rev-vdW-DF2 run on Pb₂Sn₂SeTe₃ [R3m], -0.5% biaxial strain in the (0001) plane finished: average volume per atom = 31.9 A^3/atom
r²SCAN run on NaCuZrSe₂S [C2/m] finished: average volume per atom = 21.3 A^3/atom